## InTi4Te8 (R3m)
r2SCAN+rVV10 results
avg. Bader charge (In): 0.78 e
avg. Bader charge (Ti): 1.46 e
avg. Bader charge (Te): -0.83 e

## Mo2InGaO8 (Imm2)
r²SCAN results
average distance from In to its 6 nearest neighbors: 2.146 Å

## SrCuAlSi2 (I-4m2)
r²SCAN results
real permittivity ε′ at 633 nm: 13
Im(ε) at 633 nm: 17

## Cu2GaCrO4 (P-3m1)
GW (G₀W₀@r2SCAN) results
quasiparticle renormalization factor Z at the VBM: 0.69
quasiparticle weight at the conduction band minimum: 0.75

## LiC32O4N2H33 (P1)
G₀W₀@r2SCAN results
minimum vertical band gap from one-shot GW with spin-orbit coupling: 4.43 eV
theoretical difference between the direct and fundamental band gaps (G0W0+SOC): 0.00 eV

## Zr5Sn3Si (P6_3/mcm), neutral tin vacancy defect, 36-atom cell, from the pure elements
PET-OMAD-S (machine-learned potential) results
formation energy E_f: 3.5 eV

## Rb3VO(CO3)(O2)2 (Cm)
r²SCAN results
remark: signs depend on the cell's orientation
e11 component of the piezoelectric stress tensor: 0.01 C/m²
e12 component of the piezoelectric stress tensor: -0.12 C/m²
e13 component of the piezoelectric stress tensor: 0.13 C/m²
e15 component of the piezoelectric stress tensor: 0.12 C/m²
e24 component of the piezoelectric stress tensor: -0.06 C/m²
e26 component of the piezoelectric stress tensor: -0.12 C/m²

## germanium(IV) selenide (I-42d), -3% biaxial strain in the (110) plane
r²SCAN results
softest optical mode frequency at q = 0 (negative if unstable): 57.27 1/cm
average ε∞: 6.688
long-wavelength index of refraction (isotropic average): 2.586
lab value: unstrained GeSe2 (phase not stated): refractive index 2.83 (at 589 nm, middle principal value)